According to HSE06, the B-Li pair (B$_{Al}$–Li$_{Al}$) in 2H-AlN (remark: the host may rearrange around B_Al–Li_Al(+2)) has a binding energy of the complex (energy released on pairing) for Fermi level at the valence band maximum of 0.50 eV.